Compound	Symmetry	Method	Cell volume (10 atoms) [Å³]
tetragonal Ta2NbSn2	No. 127	MS-PBEl	194.8